Ca2Al2S5 [P-3m1] was studied in DFT-LDA, where its cell volume equals 192.3 Å³, its number of atoms in the cell equals 9 and its volume per atom equals 21.36 Å³.

Within r2SCAN meta-GGA, tungsten hemicarbide [#60] is found to have a unit cell volume (12 atoms) of 149.3 Å³.